orthorhombic Ca4Cu3Si (Pmm2, #25) / r2SCAN meta-GGA / density of electronic states at εF: 0.50 per eV per atom
tetragonal Ag4Zn (I4/mmm, #139) / r2SCAN meta-GGA / density of electronic states at εF: 0.26 per eV per atom